Compound	Symmetry	Method	Remark	Result
monoclinic KGeBrF2	P21/m, no. 11	r2SCAN+rVV10	-	cell volume (10 atoms) 232.1 Å³
monoclinic NiPt2Zr3	P21/m, no. 11	SevenNet-0 (machine-learned potential)	-	cell volume 222.6 Å³; number of formula units Z 2; volume per atom 18.55 Å³
tetragonal Hf2CN	P4/mmm, no. 123	DFT (PBE)	-	cell volume 48.77 Å³; number of formula units Z 1
trigonal Pd2SrBaP2	P-3m1, no. 164	revTPSS	-	cell volume 137.2 Å³; number of formula units Z 1; volume per atom 22.87 Å³
MoP2O7	P21	DFT (r2SCAN)	-	cell volume 275.8 Å³; number of atoms in the cell 20
γ-Ca2SiO4	Pnma, no. 62	hybrid DFT (HSE06)	-	cell volume 385.8 Å³; number of atoms in the cell 28
KNiSiO4	P63	PBE+U	-	cell volume (14 atoms) 215.2 Å³
tetragonal NiCo4V4	I4/mmm, no. 139	PET-OMat-S (machine-learned potential)	-	cell volume 208.5 Å³; number of formula units Z 2
tetragonal IrSc2	I4/mmm, no. 139	optPBE-vdW	-	cell volume (6 atoms) 121.6 Å³; volume per atom 20.27 Å³
tetragonal HgCuCa4Ba2	P4/mmm, no. 123	DFT (r2SCAN)	-	cell volume 297.8 Å³; number of atoms in the cell 8; volume per atom 37.23 Å³
monoclinic AlPtW4Nb2	Pm, no. 6	PET-OMat-S (machine-learned potential)	-	cell volume 131.2 Å³; number of atoms in the cell 8
ZnSn3O7	P-1	HSEsol	-	cell volume 255.2 Å³; number of formula units Z 2
tetragonal ZnCr	P4/mmm, no. 123	DFT (PBEsol)	not the ground state; doubtful	cell volume (Z = 1) 24.24 Å³
tetragonal Ru5Mo2W3	P4/mmm, no. 123	DFT (r2SCAN)	-	cell volume 146.6 Å³; number of formula units Z 1
tetragonal Cs2KF3	I4/mmm, no. 139	hybrid DFT (HSE06)	-	cell volume 397.0 Å³; number of atoms in the cell 12
rhombohedral TlInF6	R-3, no. 148	SOGGA11	doubtful: it relaxed to a cell whose proportions differ from the given one's by over 8%	cell volume (hexagonal axes) 449.1 Å³; number of atoms in the cell 24